Simulation summary

Q: What does r2SCAN meta-GGA give for MnNi6Rh5 in Immm?
A: The site moments (Mn) is 3.74 μB.

Task: estimate the r2SCAN meta-GGA result for InPu2F8 in Cm.
Answer: site moments (Pu) 4.02 μB

Task: estimate the r2SCAN meta-GGA result for Mn2Ni9Ir in P4/mmm.
Answer: site moments (Mn) 3.62 μB and site moments (Ir) 0.94 μB

Q: What does r2SCAN+rVV10 give for Rb3CeP2S8 in P2_1?
A: The site moments (Ce) is 0.99 μB.

Q: What does r2SCAN+U give for Ca2V(PO4)(P2O7) in P2_1/c?
A: The site moments (V) is 1.55 μB.

Q: What does r2SCAN meta-GGA give for FeIr3Al2 in P4/mmm?
A: The site moments (Fe) is 3.41 μB.

Q: What does r2SCAN+rVV10 give for Eu2YbAsCl3 in P4/mmm?
A: The site moments (Eu) is 6.81 μB, the site moments (Yb) is -0.03 μB and the site moments (As) is -0.08 μB.

Q: What does r2SCAN+U give for Li4Mn3V(PO4)4 in Pm?
A: The site moments (V) is -2.29 μB.

Q: What does r2SCAN+U give for Rb3Ba2NpO6 in C2/m?
A: The site moments (Np) is 1.88 μB.

Q: What does r2SCAN+rVV10 give for C28H26CuN4O6 in P-1?
A: The site moments (Cu) is 0.64 μB.

Task: estimate the r2SCAN meta-GGA result for Zr3Fe8Al in R3m.
Answer: site moments (Al) -0.14 μB

Task: estimate the r2SCAN meta-GGA result for Fe2RhPt8 in C2/m.
Answer: site moments (Fe) 3.47 μB and site moments (Rh) 0.74 μB